Simulation summary

Compound; Symmetry; Theory; Threshold photon energy ħω_ib for interband absorption [eV]; Fraction of incident sunlight absorbed by an opaque specimen [%]; Energy width ΔE of the hyperbolic window [eV]; ⟨ε2^inter⟩ (800–2500 nm)
Ca3RuC4; C2/m; DFT-r2SCAN; 0.64; 58; 0.00; 11